DFT results

* Ca$_6$N$_3$I$_2$Br [No. 164]: DFT-r2SCAN V/N 22.0 A^3/atom
* C$_4$H$_6$Cl$_4$Cu$_4$N$_4$ [No. 14]: r2SCAN+rVV10 heat of formation -0.22 eV/atom